GaCl2 (Pnna); r2SCAN meta-GGA; electron band mass 1.78 mₑ